Simulation summary

Bi3CaSe6 (P2_1/m) by r2SCAN+rVV10 → field gradient Vzz (Ca) 0.54 ×10²¹ V/m², field gradient's asymmetry (Ca) 0.80, quadrupole coupling size (Ca) 0.533 MHz, highest NQR line (Ca) 0.107 MHz
CuGdBaSe2S (Cmcm) by r2SCAN+rVV10 → field gradient Vzz (Ba) -1.42 ×10²¹ V/m², field gradient's asymmetry (Ba) 0.13, quadrupole coupling size (Ba) 8.11 MHz, highest NQR line (Ba) 4.06 MHz, field gradient Vzz (Gd) -3.66 ×10²¹ V/m², field gradient's asymmetry (Gd) 0.63
BaSr3Ag4 (Im-3m) by r2SCAN meta-GGA → field gradient Vzz (Ba) 0.00 ×10²¹ V/m², field gradient Vzz (Sr) 1.60 ×10²¹ V/m², field gradient's asymmetry (Sr) 0.00, quadrupole coupling size (Sr) 11.8 MHz, highest NQR line (Sr) 1.97 MHz, field gradient Vzz (Ag) 3.50 ×10²¹ V/m²
Ag6Mg2Sc (C2/c) by r2SCAN meta-GGA → field gradient Vzz (Sc) -0.59 ×10²¹ V/m², field gradient's asymmetry (Sc) 0.88, quadrupole coupling size (Sc) 3.16 MHz, highest NQR line (Sc) 0.621 MHz, field gradient Vzz (Mg) -0.27 ×10²¹ V/m², field gradient's asymmetry (Mg) 0.65
TbBS3 (Pna2_1) by r2SCAN meta-GGA → field gradient Vzz (B) 2.60 ×10²¹ V/m², field gradient's asymmetry (B) 0.10, quadrupole coupling size (B) 2.55 MHz, highest NQR line (B) 1.28 MHz
AlZnPt2Co2Hf2 (P-4m2) by r2SCAN meta-GGA → field gradient Vzz (Co) -0.26 ×10²¹ V/m², field gradient's asymmetry (Co) 0.69, quadrupole coupling size (Co) 2.61 MHz, highest NQR line (Co) 0.531 MHz, field gradient Vzz (Zn) 0.10 ×10²¹ V/m², field gradient's asymmetry (Zn) 0.57
Mg3Se2S (Immm) by r2SCAN meta-GGA → field gradient Vzz (Se) -1.29 ×10²¹ V/m², field gradient's asymmetry (Se) 0.32, field gradient Vzz (S) 1.05 ×10²¹ V/m², field gradient's asymmetry (S) 0.28, quadrupole coupling size (S) 1.76 MHz, highest NQR line (S) 0.890 MHz
SnIn6Zn (C2/m) by r2SCAN meta-GGA → field gradient Vzz (Zn) -1.04 ×10²¹ V/m², field gradient's asymmetry (Zn) 0.07, quadrupole coupling size (Zn) 3.07 MHz, highest NQR line (Zn) 0.920 MHz, field gradient Vzz (Sn) -6.05 ×10²¹ V/m², field gradient's asymmetry (Sn) 0.48
IrRu2Nb (P4/mmm) by r2SCAN meta-GGA → field gradient Vzz (Nb) 1.02 ×10²¹ V/m², field gradient's asymmetry (Nb) 0.00, quadrupole coupling size (Nb) 7.93 MHz, highest NQR line (Nb) 1.32 MHz
Ge3SiO8 (P3_221) by r2SCAN meta-GGA → field gradient Vzz (Si) -0.74 ×10²¹ V/m², field gradient's asymmetry (Si) 0.97
InZn7Y2 (P-4m2) by r2SCAN meta-GGA → field gradient Vzz (Y) 4.01 ×10²¹ V/m², field gradient's asymmetry (Y) 0.20, field gradient Vzz (In) -5.69 ×10²¹ V/m², field gradient's asymmetry (In) 0.00, quadrupole coupling size (In) 106 MHz, highest NQR line (In) 17.7 MHz
PdRhV2 (P4/mmm) by r2SCAN meta-GGA → field gradient Vzz (V) 2.56 ×10²¹ V/m², field gradient's asymmetry (V) 0.00, quadrupole coupling size (V) 3.21 MHz, highest NQR line (V) 0.689 MHz, field gradient Vzz (Rh) 4.36 ×10²¹ V/m², field gradient's asymmetry (Rh) 0.00
Ti6AsN4 (Cmcm) by r2SCAN meta-GGA → field gradient Vzz (As) -4.97 ×10²¹ V/m², field gradient's asymmetry (As) 0.68, quadrupole coupling size (As) 37.4 MHz, highest NQR line (As) 20.1 MHz
Bi2ZnPd8 (C2/m) by r2SCAN meta-GGA → field gradient Vzz (Zn) -2.12 ×10²¹ V/m², field gradient's asymmetry (Zn) 0.15, quadrupole coupling size (Zn) 6.27 MHz, highest NQR line (Zn) 1.87 MHz, field gradient Vzz (Bi) -16.6 ×10²¹ V/m², field gradient's asymmetry (Bi) 0.13
CeTlLiBr6 (P-31c) by r2SCAN+rVV10 → field gradient Vzz (Li) -0.008 ×10²¹ V/m², field gradient's asymmetry (Li) 0.00, quadrupole coupling size (Li) 0.0081 MHz, highest NQR line (Li) 0.004 MHz, field gradient Vzz (Tl) -0.74 ×10²¹ V/m², field gradient's asymmetry (Tl) 0.00
ScY2Ge2 (P4/mbm) by r2SCAN meta-GGA → field gradient Vzz (Ge) 10.3 ×10²¹ V/m², field gradient's asymmetry (Ge) 0.01, quadrupole coupling size (Ge) 49.0 MHz, highest NQR line (Ge) 8.16 MHz
ZnAl2S4 (P-42m) by r2SCAN meta-GGA → field gradient Vzz (Zn) -1.61 ×10²¹ V/m², field gradient's asymmetry (Zn) 0.00, quadrupole coupling size (Zn) 4.74 MHz, highest NQR line (Zn) 1.42 MHz, field gradient Vzz (Al) 0.35 ×10²¹ V/m², field gradient's asymmetry (Al) 0.17
SnN2S2 (C2/m) by r2SCAN+rVV10 → field gradient Vzz (S) -5.10 ×10²¹ V/m², field gradient's asymmetry (S) 0.02, quadrupole coupling size (S) 8.55 MHz, highest NQR line (S) 4.28 MHz
Nb4MnC2S4 (P2/m) by r2SCAN meta-GGA → field gradient Vzz (Mn) -2.25 ×10²¹ V/m², field gradient's asymmetry (Mn) 0.71, quadrupole coupling size (Mn) 18.0 MHz, highest NQR line (Mn) 4.98 MHz
NpLaRb2Se4 (P2/m) by r2SCAN+rVV10 → field gradient Vzz (La) 4.63 ×10²¹ V/m², field gradient's asymmetry (La) 0.17, quadrupole coupling size (La) 23.1 MHz, highest NQR line (La) 4.93 MHz
Ga2Ba5Si2 (Ima2) by r2SCAN meta-GGA → field gradient Vzz (Ga) 5.88 ×10²¹ V/m², field gradient's asymmetry (Ga) 0.97, quadrupole coupling size (Ga) 24.3 MHz, highest NQR line (Ga) 13.9 MHz
Co2TeO3 (C2/c) by r2SCAN+U → field gradient Vzz (Co) 5.82 ×10²¹ V/m², field gradient's asymmetry (Co) 0.94, quadrupole coupling size (Co) 59.1 MHz, highest NQR line (Co) 11.5 MHz, field gradient Vzz (Te) -115 ×10²¹ V/m², field gradient's asymmetry (Te) 0.41
PdRuNb (Cmcm) by r2SCAN meta-GGA → field gradient Vzz (Nb) 1.28 ×10²¹ V/m², field gradient's asymmetry (Nb) 0.39, quadrupole coupling size (Nb) 9.91 MHz, highest NQR line (Nb) 1.63 MHz, field gradient Vzz (Ru) -5.55 ×10²¹ V/m², field gradient's asymmetry (Ru) 0.53
AgPt4Sr2Si3 (P-4m2) by r2SCAN meta-GGA → field gradient Vzz (Sr) 2.59 ×10²¹ V/m², field gradient's asymmetry (Sr) 0.51, quadrupole coupling size (Sr) 19.1 MHz, highest NQR line (Sr) 3.11 MHz, field gradient Vzz (Ag) 4.22 ×10²¹ V/m², field gradient's asymmetry (Ag) 0.00
ZrPuF7 (P2_1) by r2SCAN+U → field gradient Vzz (Zr) 1.44 ×10²¹ V/m², field gradient's asymmetry (Zr) 0.78, quadrupole coupling size (Zr) 6.12 MHz, highest NQR line (Zr) 1.68 MHz
Sr2Pd5As3 (Ibam) by r2SCAN meta-GGA → field gradient Vzz (Sr) -1.33 ×10²¹ V/m², field gradient's asymmetry (Sr) 0.65, quadrupole coupling size (Sr) 9.79 MHz, highest NQR line (Sr) 1.57 MHz
lead sesquioxide (R-3c) by r2SCAN meta-GGA → field gradient Vzz (O) 10.3 ×10²¹ V/m², field gradient's asymmetry (O) 0.31, quadrupole coupling size (O) 6.36 MHz, highest NQR line (O) 1.87 MHz
MnTlNaBr4 (P2_1/m) by r2SCAN+U+rVV10 → field gradient Vzz (Na) -0.51 ×10²¹ V/m², field gradient's asymmetry (Na) 0.48, quadrupole coupling size (Na) 1.27 MHz, highest NQR line (Na) 0.660 MHz, field gradient Vzz (Tl) -7.04 ×10²¹ V/m², field gradient's asymmetry (Tl) 0.45
SrCaY2Se4 (P2/m) by r2SCAN+rVV10 → field gradient Vzz (Sr) -0.77 ×10²¹ V/m², field gradient's asymmetry (Sr) 0.50, quadrupole coupling size (Sr) 5.71 MHz, highest NQR line (Sr) 0.932 MHz, field gradient Vzz (Ca) -0.26 ×10²¹ V/m², field gradient's asymmetry (Ca) 0.73
FrIF6 (R-3) by r2SCAN meta-GGA → field gradient Vzz (Fr) 9.96 ×10²¹ V/m², field gradient's asymmetry (Fr) 0.00, field gradient Vzz (I) -0.35 ×10²¹ V/m², field gradient's asymmetry (I) 0.00, quadrupole coupling size (I) 5.82 MHz, highest NQR line (I) 1.75 MHz
PtNi3Co (P2_1/m) by r2SCAN meta-GGA → field gradient Vzz (Co) -1.91 ×10²¹ V/m², field gradient's asymmetry (Co) 0.26, quadrupole coupling size (Co) 19.4 MHz, highest NQR line (Co) 4.13 MHz
Hg3Tl2S4 (C2/c) by r2SCAN+rVV10 → field gradient Vzz (Tl) -11.6 ×10²¹ V/m², field gradient's asymmetry (Tl) 0.92